Computed values

According to r²SCAN, KSrF4 (I41/amd) has a field gradient Vzz (K) of 2.11 ×10²¹ V/m², a field gradient's asymmetry (K) of 0.00, a quadrupole coupling size (K) of 3.08 MHz, a highest NQR line (K) of 1.54 MHz, a field gradient Vzz (Sr) of 4.96 ×10²¹ V/m² and a field gradient's asymmetry (Sr) of 0.00. According to r²SCAN+rVV10, Ca(NH₂SO₃)₂·4H₂O (C2/c) has a field gradient Vzz (Ca) of -1.23 ×10²¹ V/m², a field gradient's asymmetry (Ca) of 0.04, a quadrupole coupling size (Ca) of 1.21 MHz, a highest NQR line (Ca) of 0.259 MHz, a field gradient Vzz (N) of -9.64 ×10²¹ V/m² and a field gradient's asymmetry (N) of 0.44. At the r²SCAN level, the platinum gallium silicide Pt₃GaSi₂ (P2₁/m) shows a field gradient Vzz (Ga) of -6.47 ×10²¹ V/m², a field gradient's asymmetry (Ga) of 0.45, a quadrupole coupling size (Ga) of 26.7 MHz and a highest NQR line (Ga) of 13.8 MHz. At the r²SCAN+rVV10 level, C₁₅H₁₃BrO₄ (P1̄) shows a field gradient Vzz (Br) of 72.6 ×10²¹ V/m², a field gradient's asymmetry (Br) of 0.12, a quadrupole coupling size (Br) of 542 MHz and a highest NQR line (Br) of 272 MHz. At the r²SCAN level, GaTa(PO4)2(SO4) (Cc) shows a field gradient Vzz (Ga) of 8.11 ×10²¹ V/m², a field gradient's asymmetry (Ga) of 0.04, a quadrupole coupling size (Ga) of 33.5 MHz, a highest NQR line (Ga) of 16.8 MHz, a field gradient Vzz (Ta) of -15.0 ×10²¹ V/m² and a field gradient's asymmetry (Ta) of 0.59. At the r²SCAN+rVV10 level, the rubidium indium uranium bromide RbIn₂UBr₈ (P2/m) shows a field gradient Vzz (Rb) of 2.41 ×10²¹ V/m², a quadrupole coupling size (Rb) of 7.78 MHz, a highest NQR line (Rb) of 3.95 MHz, a field gradient Vzz (In) of -4.98 ×10²¹ V/m² and a field gradient's asymmetry (In) of 0.50. At the r²SCAN level, Ac(HSO₄)₃ (P6₃) shows a field gradient Vzz (Ac) of 5.08 ×10²¹ V/m², a field gradient's asymmetry (Ac) of 0.00, a field gradient Vzz (H) of 3.46 ×10²¹ V/m², a field gradient's asymmetry (H) of 0.14, a quadrupole coupling size (H) of 0.239 MHz and a highest NQR line (H) of 0.188 MHz. According to r²SCAN, the rubidium copper ruthenium fluoride RbCuRuF₆ (C2/c) has a field gradient Vzz (Rb) of -3.73 ×10²¹ V/m², a field gradient's asymmetry (Rb) of 0.26, a quadrupole coupling size (Rb) of 12.0 MHz, a highest NQR line (Rb) of 6.09 MHz, a field gradient Vzz (Cu) of -19.2 ×10²¹ V/m² and a field gradient's asymmetry (Cu) of 0.33.